First-principles data

We ran DFT-PBEsol on InAl4P5 (Cm) and found that its mean electronic relative permittivity is 8.779 and its long-wavelength refractive index (mean over directions) is 2.963.
When tetragonal Al2Ir3Ta (P4/mmm, no. 123) (at 5 GPa) is calculated with DFT-r2SCAN, the elastic constant C33 is 462.1 GPa, the elastic constant C44 is 172.7 GPa, the Poisson's ratio (Hill average) is 0.272, the longitudinal speed of sound in a polycrystal is 5.568 km/s, the transverse speed of sound in a polycrystal is 3.117 km/s and the elastic Debye temperature is 429.1 K.
When orthorhombic PdCs2Po2 (Immm, no. 71) is calculated with r2SCAN shifted to the HSE06 gap+SOC, the refractive index at long wavelengths is 2.92, the electronic permittivity is 8.52, the refractive index at 589 nm is 2.57, the birefringence at long wavelengths is 1.200, the birefringence at 589 nm is 0.561 and the onset of direct absorption at 1 per μm is 1.48 eV.
When tetragonal Zn4Pt3RhLa2 (P-4m2, no. 115) is calculated with DFT-r2SCAN, the width of hyperbolic range is 0.00 eV and the mean interband ε2 from 800 to 2500 nm is 36.
When BaCu3V2O8(OH)2 (C2/m) is calculated with DFT-r2SCAN (remark: has imaginary modes; without LO-TO splitting), the highest zone-center phonon is 2732 cm⁻¹.
When tetragonal Bi2Al3AgSe2 (P-4m2, no. 115) (at 2 GPa) is calculated with DFT-HSE06, the change in volume is -3.704 %.
We ran r2SCAN+rVV10 on monoclinic PtSr2Ba2 (C2/m, no. 12) (remark: metallic, and in good metals electrons carry most of the heat) and found that its bulk over shear modulus is 2.28, its longitudinal sound speed is 2.21 km/s, its transverse sound speed is 1.16 km/s, its mean sound speed is 1.30 km/s, its Debye temperature is 105 K and its minimum lattice thermal conductivity is 0.19 W/(m K).
When monoclinic SnHgCu2Se2S2 (C2, no. 5) is calculated with DFT-r2SCAN, the density is 6.05 g/cm³, the energy above competing phases is 20 meV/atom and the cohesive energy is 3.17 eV/atom.